crystal & space group & functional & result \\
\hline
nickel titanium sulfide NiTi$_{3}$S$_{6}$ & #163 & r²SCAN & vibrational entropy (50 K) 13 J/(mol K); vibrational entropy (100 K) 62 J/(mol K); vibrational entropy (200 K) 170 J/(mol K); vibrational entropy (298 K) 254 J/(mol K); vibrational entropy (600 K) 418 J/(mol K); vibrational entropy (1000 K) 543 J/(mol K) \\
NdTaO4 & P2/c & r²SCAN & vibrational entropy (50 K) 8.4 J/(mol K); vibrational entropy (100 K) 31.2 J/(mol K); vibrational entropy (200 K) 80.4 J/(mol K); vibrational entropy (298 K) 121.8 J/(mol K); vibrational entropy (600 K) 211.8 J/(mol K); vibrational entropy (1000 K) 284.4 J/(mol K) \\
barium copper sulfide BaCu$_{4}$S$_{4}$ & #87 & r²SCAN & energy above hull 14 meV/atom; cohesive energy 4.03 eV/atom; states at Fermi level 0.53 per eV per atom; unenhanced Sommerfeld coefficient 11.25 mJ/(mol K²); density 5.09 g/cm³ \\
tantalum nickel telluride TaNi$_{5}$Te$_{2}$ & #139 & r²SCAN+rVV10, harmonic & ratio of the lowest phonon gap's upper edge to its lower (1 if there is no gap) by r2SCAN 1; zero-point energy by r2SCAN 32.8 meV per atom; vibrational entropy at 298 K by r2SCAN 256.8 J/(mol K) \\
CaNi$_{4}$S$_{2}$O$_{6}$ & #164 & PBEsol+DMFT & electronic heat capacity coefficient γ 95.38 mJ/(mol K²) \\
CdZrNi$_{2}$ intermetallic & #123 & PBEsol+DMFT & electronic heat capacity coefficient γ 7.984 mJ/(mol K²) \\
Sr2AuGa4Ge3 & P-4m2 & r²SCAN & energy above hull 69 meV/atom; cohesive energy 3.43 eV/atom; states at Fermi level 0.31 per eV per atom; unenhanced Sommerfeld coefficient 7.4 mJ/(mol K²); density 6.66 g/cm³; formation energy with spin-orbit coupling -0.433 eV/atom \\
Nb$_{2}$PtZn$_{3}$ intermetallic & #194 & r²SCAN & energy above hull 41 meV/atom; cohesive energy 4.20 eV/atom; states at Fermi level 0.63 per eV per atom; unenhanced Sommerfeld coefficient 8.94 mJ/(mol K²); density 10.61 g/cm³; formation energy with spin-orbit coupling -0.371 eV/atom \\